compound & symmetry & system & functional & remark & result \\
\hline
melt-quenched amorphous 87SiO$_{2}$-13GeO$_{2}$ (mol%) & - & - & DFT-r2SCAN & a learned potential made the glass & static dielectric constant 4.115 \\
Ge$_{3}$Se$_{4}$Sn & Pm & - & r²SCAN+rVV10 and r²SCAN & - & square of the largest thickness-shear coupling factor k 1.6 %; maximum effective transverse piezoelectric stress constant of a clamped thin film 0.23 C/m²; maximum energy harvesting figure of merit 0.28 GPa \\
SrPtGe & P-6m2 & - & DFT-HSE06 & - & calculated band-gap energy 0.0 eV \\
Cu$_{4}$Bi intermetallic & I4/m & - & DFT-r2SCAN & - & mean atomic volume 15 A^3/atom \\
C$_{6}$H$_{14}$N$_{2}$O$_{2}$Si & P-1 & - & r²SCAN+rVV10 & - & average net Bader charge per N atom -0.74 e; average net Bader charge per H atom -0.05 e; average net Bader charge per Si atom 3.05 e; average net Bader charge per C atom 0.21 e; average net Bader charge per O atom -1.05 e \\
InMnS7Y3 & P63 & absolute temperature 300 K & DFT-r2SCAN & - & frequency below which phonons contribute 50% of κ$_{L}$ in 100 nm grains 42 cm^-1; frequency below which phonons contribute 90% of κ$_{L}$ in 100 nm grains 130 cm^-1 \\
Sc$_{2}$FeNiC (scandium iron nickel carbide) & P4/mmm & - & DFT-r2SCAN & - & 3d-projected local density of states at the Fermi level per eV per scandium atom 0.59; 3d-projected local density of states at the Fermi level per eV per iron atom 0.66; 3d-projected local density of states at the Fermi level per eV per nickel atom 0.58; 2p-projected local density of states at the Fermi level per eV per carbon atom 0.17 \\
Co$_{3}$Cu$_{5}$ intermetallic & R-3m & - & DFT (LDA) & - & electronic DOS in a window of about ±0.4 eV centered on the Fermi energy 0.904 states/eV per atom; spin polarization P close to the Fermi level -53.80 %; largest local magnetic moment (spin contribution) 1.396 μ_B \\
Ge$_{2}$N$_{10}$Ti$_{7}$ & P-3m1 & compare: mixture & PBEsol against the same mixture relaxed again & - & PBEsol energy relative to the mixture of competing phases 22 meV atom⁻¹ \\
Fm-3m Ir(111) on P-3m1 HfTe2(0001) & - & - & r²SCAN+rVV10 & - & interfacial work of separation 1.10 J m-2; shortest interfacial contact distance 2.66 Å; Φ(film) − Φ(substrate) 0.792 eV \\
La$_{2}$MgSnC (lanthanum magnesium tin carbide) & P4/mmm & - & DFT-r2SCAN & - & calculated band-gap energy 0.0 eV \\
FrNbSe$_{3}$ (francium niobium selenide) & P6$_{3}$mc & - & r²SCAN+rVV10 & - & E$_{f}$ -1.1 eV atom⁻¹ \\
Be$_{4}$ZrTi intermetallic & Immm & ε$_{biax}$ = +0.5% in the (001) plane & DFT-HSE06 & - & calculated band-gap energy 0.0 eV \\
Gd2TiO5 & Pnma & - & r²SCAN+U & - & shear modulus G 67 GPa; E 173 GPa \\
CsSnBrF2 & Cm & - & DFT-HSE06 & - & calculated lowest direct bandgap 4.90 eV; calculated SOC-corrected band gap 4.32 eV; calculated lowest direct energy gap with spin–orbit effects 4.84 eV \\
Ca$_{2}$PtZn$_{2}$ intermetallic & C2/c & - & DFT-r2SCAN & - & width of the energy range where the principal components of Re ε differ in sign 0.00 eV; interband ε$_{2}$ averaged over 800–2500 nm 45 \\